Calculated properties

Q: What does DFT-PBE give for MgFeCo2 [Fm-3m]?
A: The unit cell volume is 196.5 Å³ and the number of atoms in the cell is 16.